Computed values

compound & symmetry & method & result \\
\hline
tetragonal CuBSe2(101)/tetragonal BaSrTi2O6(100) [perovskite (110)] & - & r2SCAN+rVV10 with HSE06 band edges & valence band offset of the film with respect to the substrate 2.52 eV; conduction band offset of the film with respect to the substrate 1.56 eV \\
Y6Co2Ru & Immm, no. 71 & DFT-r2SCAN & density of electronic states at ε_F 0.72 per eV per atom \\